tetragonal Pt<sub>2</sub>InSn (P4/mmm)
functional: HSE06 hybrid DFT
computed energy band gap: 0.00 eV

orthorhombic K<sub>2</sub>PdSe<sub>2</sub> (Immm)
functional: HSE06 hybrid DFT
computed energy band gap: 1.65 eV

monoclinic Sr<sub>2</sub>Pb(OH)<sub>8</sub> (P2<sub>1</sub>/c)
functional: r2SCAN meta-GGA
computed energy band gap: 3.11 eV

tetragonal BaU<sub>4</sub>O<sub>10</sub> (I4/mmm)
functional: HSE06 hybrid DFT
computed energy band gap: 0.11 eV

triclinic Si<sub>4</sub>SeS<sub>5</sub>O<sub>2</sub> (P1)
functional: GW (G0W0@r2SCAN)
computed energy band gap: 5.00 eV

cubic Ti<sub>4</sub>O (Pm-3m)
functional: SCAN
computed energy band gap: 0.00 eV

triclinic TlMn(CO<sub>3</sub>)<sub>2</sub> (P-1)
functional: HSE06 hybrid DFT
computed energy band gap: 2.69 eV

In0.208Ga1.792O3 (R-3c), random alloy
functional: HSE06 hybrid DFT
computed energy band gap: 4.23 eV